DFT results

1. Gd2Te2O7 in Fd-3m, #227: HSE06, on the structure from r2SCAN, of the electrons alone, at long wavelengths HSE06 birefringence 0.000, HSE06 refractive index 2.452